Calculated properties

Na2LiPuBr6 (R3) by r2SCAN+rVV10 shifted to the HSE06 gap -> direct-transition absorption onset at α = 1 × 10⁴ cm⁻¹ 3.81 eV, calculated offset of the absorption onset above the band gap 0.42 eV, direct-transition absorption onset at α = 10 × 10⁴ cm⁻¹ 5.41 eV, direct absorption coefficient at 589 nm 0.00 per μm, theoretical maximum power conversion efficiency of a 0.5 μm thick solar cell from direct absorption 0.2 %